Simulation summary

LDA run on epsilon-ZrH2 (#139) finished: unit cell volume (6 atoms) = 52.64 Å³
r2SCAN+SOC run on tetragonal WNbTa4 (#123) finished: unit cell volume = 105.7 Å³, number of atoms in the cell = 6, volume per atom = 17.61 Å³
r2SCAN+rVV10 run on orthorhombic GaSBr (#62) finished: unit cell volume = 315.2 Å³, number of atoms in the cell = 12
r²SCAN run on orthorhombic TaMg2LaN4 (#31) finished: unit cell volume (Z = 2) = 240.2 Å³